First-principles data

KMg4Sb3 (R-3m) by r2SCAN+D3(BJ) => computed min. direct gap 1.255 eV
VPd$_{2}$Zn (P4/mmm, tetragonal), on the lattice of VNi2Zn by WC => average DOS within approximately ±0.2 eV of the Fermi level 0.439 states/eV per atom, ⟨v$_{F}$⟩ 5.105 10⁵ m/s
La2BiO2 (I4/mmm) by r2SCAN+rVV10 => density 7.39 g/cm3, energy above the convex hull of competing phases -104 meV per atom, cohesive energy E$_{c}$ 6.30 eV per atom, density of states at the Fermi level 0.15 per eV per atom
NiIr2Ge4 (C2/m) by DFT-r2SCAN => average net Bader charge per Ni atom -0.20 e, average net Bader charge per Ir atom -0.77 e, average net Bader charge per Ge atom 0.44 e
I41/amd Sn(101) on P-1 HfZrO4(110) [baddeleyite (110)] by r2SCAN+rVV10 => minimum interfacial distance 2.16 Å, interfacial dipole 1.48 eV
MnFeCo$_{2}$ (P4/mmm, tetragonal), (101) face, a half layer of Fe termination above Co by DFT-r2SCAN => shift of the outer Fe atoms toward the vacuum, relative to the slab midplane -0.10 Å
Ba2MgPt4Ga3 (P-4m2) by DFT-r2SCAN => free-carrier plasma energy without interband screening 4.58 eV, lowest principal unscreened plasma frequency 3.66 eV, lowest bulk plasmon energy 11.85 eV, −ε$_{1}$/ε$_{2}$ at 633 nm 0.33, percentage of solar radiation absorbed by an opaque slab 38 %, fraction of daylight transmitted by a 10-nm-thick film 36 %
MgCd$_{4}$S$_{5}$ (I$\bar{4}$, tetragonal), hydrogen interstitial ($\mathrm{H_{i}}$), in the growth that favours it most by r2SCAN+rVV10 with HSE06 band edges => formation energy (E$_{F}$ = E$_{g}$/2) 1.33 eV
La$_{3}$Cu$_{2}$In$_{3}$ (C2/m, monoclinic) by DFT-r2SCAN => V/N 26 A^3/atom
Co$_{11}$Pb$_{5}$ (Pm$\bar{3}$m, cubic) by PBEsol+DMFT => largest screened d-shell local moment in the paramagnetic phase 1.825 μB, instantaneous d-shell moment (maximum over sites) 1.948 μB
FeSi-type rhodium silicide by r2SCAN with spin–orbit coupling (remark: The undoped crystal's own electrons and holes change the coefficient by 10 μV/K or more up to 10²¹ per cm³ at 300 K, up to 10²¹ at 600 K and up to 10²¹ at 900 K, and the second set's often at heavier doping and lower temperature too. Those values hang on the overlap, and on giving electrons and holes the same relaxation time. HSE06 gives these bands no gap) => electrical conductivity per relaxation time σ/τ of the undoped material at 300 K 42 ×10¹⁸ per Ω m s, electrical conductivity per relaxation time σ/τ of the undoped material at 600 K 47 ×10¹⁸ per Ω m s, electrical conductivity per relaxation time σ/τ of the undoped material at 900 K 54 ×10¹⁸ per Ω m s
Ca$_{4}$PtSn$_{3}$ (Pmm2, orthorhombic) by DFT-r2SCAN => intraband plasma frequency 3.07 eV, rms electron group velocity at E$_{F}$ 4.30 ×10⁵ m/s, electrical resistivity times electron MFP 25.2 ×10⁻¹⁶ Ω m², ħω_p,min 1.49 eV, max. plasma freq. 4.14 eV, ρ × λ (best axis) 15.2 ×10⁻¹⁶ Ω m²
skutterudite LaRu$_{4}$Sb$_{12}$ by vdW-DF2 => V/N 27 A^3/atom
Fr$_{5}$AuPoO$_{2}$ (P4/mmm, tetragonal) by r2SCAN+rVV10 => V/N 41 A^3/atom
Pm-3m Sr3SnO(100) on Pm-3m ScPt3(100) by r2SCAN+rVV10 => interfacial work of separation 2.46 J/m^2, minimum interfacial distance 2.90 Å, CPD -2.25 eV
gallium nitride, beryllium–boron defect pair ($\mathrm{Be_{Ga}}$–$\mathrm{B_{Ga}}$) by DFT-r2SCAN => ε(0/−1) − E$_{v}$ 0.41 eV